Calculated properties

When Ca2PH (P-3m1) is calculated with SCAN+rVV10, the volume of the unit cell (4 atoms) is 94.28 Å³.
When PdLa$_{2}$Te (R$\bar{3}$m, no. 166) is calculated with PET-OMat-S (machine-learned potential), the volume of the unit cell (hexagonal axes, 12 atoms) is 378.5 Å³.
When zinc metatitanate (Pnma, no. 62) is calculated with OFR2, the volume of the unit cell is 197.9 Å³ and the number of atoms in the cell is 20.
We ran DFT (PBE) on Ni$_{12}$ScLuP$_{7}$ (P$\bar{6}$, no. 174) and found that its volume of the unit cell is 253.3 Å³ and its number of formula units Z is 1.
When Ac$_{2}$PdO$_{4}$ (I4/mmm, no. 139) is calculated with r2SCAN meta-GGA, the volume of the unit cell (14 atoms) is 226.5 Å³ and the volume per atom is 16.18 Å³.
When Ca3Cu3As2Sb (P-62m) is calculated with r2SCAN meta-GGA, the volume of the unit cell is 178.4 Å³, the number of atoms in the cell is 9 and the volume per atom is 19.83 Å³.
When wurtzite InN (P63mc) is calculated with r2SCAN meta-GGA, the volume of the unit cell is 62.26 Å³, the number of atoms in the cell is 4 and the volume per atom is 15.57 Å³.
When rubidium lead fluoride (R3c, no. 161) is calculated with r2SCAN meta-GGA, the volume of the unit cell (hexagonal axes, Z = 6) is 615.9 Å³ and the volume per atom is 20.53 Å³.